Computed values

At the r2SCAN level, Zr₂HfO₃ (No. 190) shows a modulus of rigidity of 131 GPa and a Young's modulus E of 328 GPa.